At the SevenNet-l3i5 (machine-learned potential) level, rhombohedral Ge$_3$Sn (R3m, No. 160) shows a unit cell volume (hexagonal axes, 12 atoms) of 316.0 Å³.
According to HSE06, orthorhombic TaNb$_2$Au$_6$In$_3$ (Cmmm, No. 65) has a unit cell volume (24 atoms) of 442.3 Å³.
According to PBEsol, hexagonal Hg$_2$Al (P6$_3$mc, No. 186) has a unit cell volume (Z = 2) of 132.2 Å³.
According to MS1, Sr3N2 (R-3c) has a unit cell volume (hexagonal axes) of 687.1 Å³ and a number of formula units Z of 6.
At the PBEsol+D3 level, monoclinic LaAlSeS (Pm, No. 6) shows a unit cell volume (8 atoms) of 175.9 Å³ and a volume per atom of 21.99 Å³.
At the r2SCAN+U level, orthorhombic KVO(PO$_4$) (Pna2$_1$, No. 33) shows a unit cell volume (Z = 8) of 853.8 Å³ and a volume per atom of 13.34 Å³.
According to MACE-MPA-0 (machine-learned potential), tetragonal MgCdZn$_2$O$_4$ (I4/mmm, No. 139) has a unit cell volume (16 atoms) of 176.1 Å³.
At the r2SCAN+rVV10 level, monoclinic Hf$_4$Se$_7$S (Cm, No. 8) shows a unit cell volume of 605.5 Å³ and a number of formula units Z of 2.